BaTiGe₂O₇ in C2, No. 5 by DFT (r2SCAN) => n-type DOS effective mass 13 m_0, effective density of states for electrons at room temperature 1.2e+21 cm⁻³, gap to the next-higher conduction band 0.31 eV, valence-band hole effective mass 2.4 m_0, density of states effective mass of holes 3.4 m_0, effective density of states in the valence band at room temperature 1.6e+20 cm⁻³
Na₄CaCl₆ in Cmcm, No. 63 by DFT (r2SCAN) => n-type DOS effective mass 2.2 m_0, effective density of states for electrons at room temperature 8.4e+19 cm⁻³, gap to the next-higher conduction band 0.00 eV, valence-band hole effective mass 2.9 m_0, density of states effective mass of holes 2.9 m_0, effective density of states in the valence band at room temperature 1.2e+20 cm⁻³
Na₂ZnGe₂S₆ in Cc, No. 9 by DFT (r2SCAN) => n-type DOS effective mass 1.3 m_0, effective density of states for electrons at room temperature 3.8e+19 cm⁻³, gap to the next-higher conduction band 0.00 eV, valence-band hole effective mass 2.0 m_0, density of states effective mass of holes 1.8 m_0, effective density of states in the valence band at room temperature 6.3e+19 cm⁻³
Na3NpO4(O2) in P21/c by DFT (r2SCAN) => n-type DOS effective mass 40 m_0, effective density of states for electrons at room temperature 6.4e+21 cm⁻³, gap to the next-higher conduction band 0.00 eV, valence-band hole effective mass 3.0 m_0, density of states effective mass of holes 5.2 m_0, effective density of states in the valence band at room temperature 2.9e+20 cm⁻³
Na₃CeY₃Se₈ in R-3m, No. 166 by r2SCAN+rVV10 => n-type DOS effective mass 32 m_0, effective density of states for electrons at room temperature 4.5e+21 cm⁻³, gap to the next-higher conduction band 0.17 eV, valence-band hole effective mass 1.5 m_0, density of states effective mass of holes 4.8 m_0, effective density of states in the valence band at room temperature 2.7e+20 cm⁻³
NaAuThSe₃ in Cmcm, No. 63 by r2SCAN+rVV10 => n-type DOS effective mass 0.26 m_0, effective density of states for electrons at room temperature 3.3e+18 cm⁻³, gap to the next-higher conduction band 0.53 eV, valence-band hole effective mass 0.87 m_0, density of states effective mass of holes 2.2 m_0, effective density of states in the valence band at room temperature 8.5e+19 cm⁻³
NaVO2F2 in P21 by DFT (r2SCAN) => n-type DOS effective mass 12 m_0, effective density of states for electrons at room temperature 1e+21 cm⁻³, gap to the next-higher conduction band 0.00 eV, valence-band hole effective mass 2.2 m_0, density of states effective mass of holes 8.8 m_0, effective density of states in the valence band at room temperature 6.5e+20 cm⁻³
Li₂CeO₃ in Cmmm, No. 65 by DFT (r2SCAN) => n-type DOS effective mass 26 m_0, effective density of states for electrons at room temperature 3.3e+21 cm⁻³, gap to the next-higher conduction band 0.07 eV, valence-band hole effective mass 1.1 m_0, density of states effective mass of holes 3.4 m_0, effective density of states in the valence band at room temperature 1.5e+20 cm⁻³
KGaBr6 in P1 by r2SCAN+rVV10 => n-type DOS effective mass 6.7 m_0, effective density of states for electrons at room temperature 4.3e+20 cm⁻³, gap to the next-higher conduction band 1.64 eV, valence-band hole effective mass 7.0 m_0, density of states effective mass of holes 9.9 m_0, effective density of states in the valence band at room temperature 7.8e+20 cm⁻³
C₄H₂Cl₂N₄O₃ in P2₁/c, No. 14 by r2SCAN+rVV10 => n-type DOS effective mass 15 m_0, effective density of states for electrons at room temperature 1.4e+21 cm⁻³, gap to the next-higher conduction band 0.00 eV, valence-band hole effective mass 15 m_0, density of states effective mass of holes 12 m_0, effective density of states in the valence band at room temperature 1e+21 cm⁻³
Fr₂MoOCl₅ in I4mm, No. 107 by r2SCAN+U+rVV10 => n-type DOS effective mass 9.8 m_0, effective density of states for electrons at room temperature 7.7e+20 cm⁻³, energy difference from the first conduction band to the next with the same spin 0.00 eV, valence-band hole effective mass 7.2 m_0, density of states effective mass of holes 5.3 m_0, effective density of states in the valence band at room temperature 3e+20 cm⁻³
C17H12MnNO4 in P-1 by r2SCAN+rVV10 => n-type DOS effective mass 13 m_0, effective density of states for electrons at room temperature 1.2e+21 cm⁻³, gap to the next-higher conduction band 0.00 eV, valence-band hole effective mass 38 m_0, density of states effective mass of holes 13 m_0, effective density of states in the valence band at room temperature 1.2e+21 cm⁻³
Fe₃V(PO₄)₄ in Pm, No. 6 by r2SCAN+U => n-type DOS effective mass 5.4 m_0, effective density of states for electrons at room temperature 3.2e+20 cm⁻³, energy difference from the first conduction band to the next with the same spin 0.02 eV, valence-band hole effective mass 16 m_0, density of states effective mass of holes 7.3 m_0, effective density of states in the valence band at room temperature 4.9e+20 cm⁻³
Tl₂CoMnCl₆ in P-1, No. 2 by r2SCAN+U => n-type DOS effective mass 7.7 m_0, effective density of states for electrons at room temperature 5.4e+20 cm⁻³, energy difference from the first conduction band to the next with the same spin 0.09 eV, spin splitting between the conduction band edges 1.38 eV, valence-band hole effective mass 4.6 m_0, density of states effective mass of holes 7.7 m_0
H₉Si₃N in P-1, No. 2 by r2SCAN+rVV10 => n-type DOS effective mass 0.69 m_0, effective density of states for electrons at room temperature 1.4e+19 cm⁻³, gap to the next-higher conduction band 1.04 eV, valence-band hole effective mass 2.4 m_0, density of states effective mass of holes 2.7 m_0, effective density of states in the valence band at room temperature 1.1e+20 cm⁻³
LiBF4 in P3121 by DFT (r2SCAN) => n-type DOS effective mass 0.72 m_0, effective density of states for electrons at room temperature 1.5e+19 cm⁻³, gap to the next-higher conduction band 0.87 eV, density of states effective mass of holes 40 m_0, effective density of states in the valence band at room temperature 6.3e+21 cm⁻³, splitting of the top two valence bands 0.00 eV
C₁₆H₁₂K₂O₆ in P2₁/c, No. 14 by r2SCAN+rVV10 => n-type DOS effective mass 5.2 m_0, effective density of states for electrons at room temperature 3e+20 cm⁻³, gap to the next-higher conduction band 0.00 eV, valence-band hole effective mass 14 m_0, density of states effective mass of holes 14 m_0, effective density of states in the valence band at room temperature 1.3e+21 cm⁻³
CsCuNiCl₆ in C2, No. 5 by r2SCAN+U+rVV10 => n-type DOS effective mass 3.7 m_0, effective density of states for electrons at room temperature 1.8e+20 cm⁻³, spin splitting between the conduction band edges 0.11 eV, valence-band hole effective mass 11 m_0, density of states effective mass of holes 8.2 m_0, effective density of states in the valence band at room temperature 5.9e+20 cm⁻³
MgPtTeO₆ in P-31c, No. 163 by DFT (r2SCAN) => n-type DOS effective mass 4.3 m_0, effective density of states for electrons at room temperature 2.3e+20 cm⁻³, gap to the next-higher conduction band 0.17 eV, valence-band hole effective mass 3.3 m_0, density of states effective mass of holes 11 m_0, effective density of states in the valence band at room temperature 9.5e+20 cm⁻³
IrPTe in P2₁/c, No. 14 by DFT (r2SCAN) => n-type DOS effective mass 1.6 m_0, effective density of states for electrons at room temperature 4.8e+19 cm⁻³, gap to the next-higher conduction band 0.00 eV, valence-band hole effective mass 0.39 m_0, density of states effective mass of holes 0.68 m_0, effective density of states in the valence band at room temperature 1.4e+19 cm⁻³
BiGa₂O₂(AsO₄) in C2/c, No. 15 by DFT (r2SCAN) => n-type DOS effective mass 0.56 m_0, effective density of states for electrons at room temperature 1e+19 cm⁻³, gap to the next-higher conduction band 1.32 eV, valence-band hole effective mass 4.4 m_0, density of states effective mass of holes 5.5 m_0, effective density of states in the valence band at room temperature 3.2e+20 cm⁻³
Fr₃GeS₃ in C2/m, No. 12 by r2SCAN+rVV10 => n-type DOS effective mass 1.1 m_0, effective density of states for electrons at room temperature 2.8e+19 cm⁻³, gap to the next-higher conduction band 0.52 eV, valence-band hole effective mass 1.5 m_0, density of states effective mass of holes 2.1 m_0, effective density of states in the valence band at room temperature 7.4e+19 cm⁻³
MgNiP₄O₁₂ in C2/c, No. 15 by r2SCAN+U => n-type DOS effective mass 28 m_0, effective density of states for electrons at room temperature 3.8e+21 cm⁻³, energy difference from the first conduction band to the next with the same spin 0.15 eV, valence-band hole effective mass 5.2 m_0, density of states effective mass of holes 12 m_0, effective density of states in the valence band at room temperature 1e+21 cm⁻³
Ba2CrO4 in Pnma by r2SCAN+U => n-type DOS effective mass 0.78 m_0, effective density of states for electrons at room temperature 1.7e+19 cm⁻³, energy difference from the first conduction band to the next with the same spin 0.23 eV, spin splitting between the conduction band edges 0.19 eV, valence-band hole effective mass 9.6 m_0, density of states effective mass of holes 6.2 m_0